DFT results

| crystal | space group | system | functional | E_form (EF at midgap) [eV] |
|---|---|---|---|---|
| BiScTe3 | R3m | Bi on Te's site, site 3a at 0 0 0.39, in the growth that favours it most | r2SCAN+rVV10 with HSE06 band edges | -0.39 |